orthorhombic perovskite CdSnO3 by r²SCAN → cell volume (Z = 4) 242.4 Å³, volume per atom 12.12 Å³
Nb3Ga2 (P4/mbm) by r²SCAN+rVV10 → cell volume V 166.4 Å³, number of formula units Z 2
monoclinic AgO by HSE06 → unit cell volume (8 atoms) 111.9 Å³, volume per atom 13.99 Å³
BaMnF6 (R-3m) by r²SCAN+U → unit cell volume (hexagonal axes) 330.7 Å³, number of atoms in the cell 24
La2BiS (R-3m) by r²SCAN+rVV10 → volume of the unit cell (hexagonal axes) 366.1 Å³, number of formula units Z 3
B32 LiIn by PBEsol → unit-cell volume (Z = 8) 309.4 Å³
LaSF (P63/mmc) by r²SCAN → unit-cell volume (6 atoms) 117.8 Å³
KVCl6 (F-43m) by PBEsol → conventional cell volume (32 atoms) 884.7 Å³
PtAl4 (I4/m) by PBEsol → unit cell volume 152.2 Å³, number of formula units Z 2
Co3Pt (I4/mmm) by PBEsol → unit-cell volume 187.4 Å³, number of formula units Z 4, volume per atom 11.72 Å³
spinel HgCr2O4 by r²SCAN+rVV10 → cell volume V (56 atoms) 649.6 Å³
TaWCr (Imma) by PBEsol → unit cell volume (Z = 4) 182.9 Å³
LiPd7 (Fm-3m) by r²SCAN → unit cell volume (Z = 4) 467.5 Å³, volume per atom 14.61 Å³
Ti2NbCN2 (P3m1) by PBE → unit cell volume (6 atoms) 61.17 Å³
ZrHfSe4 (P4/mmm) by PBEsol → volume of the unit cell 136.9 Å³, number of formula units Z 1
Ti2C (P-3m1) by PBEsol → volume of the conventional unit cell 38.84 Å³, number of formula units Z 1
Na2PdAuPb2 (F222) by PBEsol → cell volume V (Z = 4) 547.7 Å³
LaCuW2O8 (P-1) by r²SCAN → volume of the unit cell 326.4 Å³, number of formula units Z 2, volume per atom 13.60 Å³
TlBS3 (P21/c) by PET-OMat-S (machine-learned potential) → conventional cell volume 463.6 Å³, number of formula units Z 4, volume per atom 23.18 Å³
Nb2As3P (Cm) by PBEsol → unit-cell volume 205.5 Å³, number of formula units Z 2
Mg2ZrS3O (Cm) by optPBE-vdW → unit cell volume 300.5 Å³, number of formula units Z 2, volume per atom 21.47 Å³
CdI2-type MgI2 (P-3m1) by LDA → unit-cell volume 96.24 Å³, number of atoms in the cell 3
BaIrIn3 (Pnma) by r²SCAN → unit cell volume (20 atoms) 518.8 Å³
Rb2TiBrCl5 (I4mm) by HSE06 → cell volume V (Z = 2) 538.4 Å³
GaSi4H3Se (P21/m) by r²SCAN → unit cell volume 429.7 Å³, number of formula units Z 2, volume per atom 23.87 Å³
AlAgCu4 (F-43m) by r²SCAN → unit-cell volume (Z = 4) 316.9 Å³
BaSrNBr (R3m) by r²SCAN → unit cell volume (hexagonal axes, Z = 3) 321.7 Å³, volume per atom 26.81 Å³
hexagonal diamond Si by revPBE → unit cell volume 83.05 Å³, number of atoms in the cell 4
C14H12S6 (C2/c) by r²SCAN+rVV10 → cell volume V (Z = 4) 1513 Å³
Sc6Si2SeS3 (C2/m) by r²SCAN → conventional cell volume 459.8 Å³, number of atoms in the cell 24
TiTaWCo (F-43m) by rSCAN → cell volume V (Z = 4) 238.5 Å³, volume per atom 14.91 Å³
KNbO2S (P4mm) by PBEsol → cell volume (5 atoms) 91.41 Å³